{"formula": "Au3Sn", "sg": "Pmmn", "xc": "r²SCAN", "conventional cell volume (8 atoms) [Å³]": 152.7, "volume per atom [Å³]": 19.09}
{"formula": "tetragonal Bi1 F5 O1 Rb2", "sg": "I4mm, tetragonal", "xc": "LDA", "unit cell volume [Å³]": 325.0, "number of atoms in the cell": 18, "volume per atom [Å³]": 18.05}
{"formula": "tetragonal Hg1 K1 P1 S4", "sg": "I4̄, tetragonal", "xc": "r²SCAN+rVV10", "remark": "doubtful: it relaxed to a cell whose proportions differ from the given one's by over 8%", "volume of the conventional unit cell [Å³]": 408.2, "number of formula units Z": 2}
{"formula": "rhombohedral Ge1 Si2 Sn1", "sg": "R3m, rhombohedral", "xc": "GGA-PBE", "unit cell volume (hexagonal axes) [Å³]": 299.0, "number of formula units Z": 3, "volume per atom [Å³]": 24.91}
{"formula": "rhombohedral Ce1 La1 Ni2 O6", "sg": "R32, rhombohedral", "xc": "PET-OMat-S (machine-learned potential)", "volume of the unit cell (hexagonal axes) [Å³]": 350.6, "number of formula units Z": 3, "volume per atom [Å³]": 11.69}
{"formula": "trigonal Bi1 O6 Pb1 Pt1", "sg": "P312, trigonal", "xc": "SG4", "cell volume (Z = 1) [Å³]": 126.4}
{"formula": "CsCrSe2", "sg": "R-3m", "xc": "r²SCAN", "unit cell volume (hexagonal axes) [Å³]": 317.1, "number of formula units Z": 3, "volume per atom [Å³]": 26.42}
{"formula": "trigonal Nb1 Ni1 Te1", "sg": "P3m1, trigonal", "xc": "r²SCAN+rVV10", "cell volume V (3 atoms) [Å³]": 54.45, "volume per atom [Å³]": 18.15}
{"formula": "Sc4ZrAg5", "sg": "P4/mmm", "xc": "r²SCAN", "unit cell volume [Å³]": 199.5, "number of atoms in the cell": 10}
{"formula": "tetragonal Ga2 In1 Ir1", "sg": "P4₂/mnm, tetragonal", "xc": "r²SCAN", "cell volume [Å³]": 300.2, "number of formula units Z": 4, "volume per atom [Å³]": 18.76}
{"formula": "rhombohedral AlSe (aluminum monoselenide)", "sg": "R3̄m, rhombohedral", "xc": "PET-OMAD-S+D3(BJ) (machine-learned potential)", "volume of the conventional unit cell (hexagonal axes) [Å³]": 280.5, "number of formula units Z": 6}
{"formula": "tetragonal Cu2 Mg1 Y1", "sg": "P4/mmm, tetragonal", "xc": "PET-OMat-S (machine-learned potential)", "cell volume [Å³]": 73.86, "number of formula units Z": 1}
{"formula": "tetragonal Mo4 Rh5 Zn1", "sg": "P4/mmm, tetragonal", "xc": "MACE-MPA-0 (machine-learned potential)", "conventional cell volume [Å³]": 146.2, "number of atoms in the cell": 10}
{"formula": "rhombohedral Bi1 Rb1 Te2", "sg": "R3̄m, rhombohedral", "xc": "LDA", "unit-cell volume (hexagonal axes, 12 atoms) [Å³]": 434.7, "volume per atom [Å³]": 36.22}
{"formula": "LiPbP3O9", "sg": "P-1", "xc": "r²SCAN", "volume of the conventional unit cell [Å³]": 355.9, "number of atoms in the cell": 28, "volume per atom [Å³]": 12.71}
{"formula": "orthorhombic Al1 C2 Hf7 N2", "sg": "Pmm2, orthorhombic", "xc": "BEEF-vdW", "unit cell volume (12 atoms) [Å³]": 185.6, "volume per atom [Å³]": 15.46}
{"formula": "monoclinic Fe2 Mg7 O9", "sg": "C2/m, monoclinic", "xc": "r²SCAN+U", "unit cell volume [Å³]": 342.7, "number of formula units Z": 2}
{"formula": "PdCuSn", "sg": "P4/nmm", "xc": "GGA-PBEsol", "unit cell volume [Å³]": 98.33, "number of atoms in the cell": 6}
{"formula": "trigonal Al1 Bi1 In2 P2", "sg": "P3̄m1, trigonal", "xc": "GGA-PBEsol", "unit cell volume (Z = 1) [Å³]": 131.2}
{"formula": "orthorhombic Np1 S4 Sr2", "sg": "Pbam, orthorhombic", "xc": "r²SCAN+rVV10", "cell volume (14 atoms) [Å³]": 370.0}
{"formula": "cubic As8 C4 Ge1 Si1", "sg": "P4̄3m, cubic", "xc": "GGA-PBE", "cell volume [Å³]": 1037, "number of formula units Z": 1}
{"formula": "Tl2MnCr2Te6", "sg": "C2/m", "xc": "r²SCAN+rVV10", "conventional cell volume [Å³]": 647.9, "number of atoms in the cell": 22}
{"formula": "zinc-blende SiGe", "sg": "F-43m", "xc": "revPBE+SOC", "unit cell volume (8 atoms) [Å³]": 179.7}
{"formula": "cubic Ru (ruthenium)", "sg": "Im3̄m, cubic", "xc": "GGA-PBE", "conventional cell volume (2 atoms) [Å³]": 28.37}